KFe5O6 (P1) was studied in r²SCAN+U, where its conventional cell volume equals 132.1 Å³ and its number of formula units Z equals 1.